## In3YSb2S6 (Cm)
PBEsol results
lowest optical phonon at the zone centre (negative if imaginary): 33.62 cm⁻¹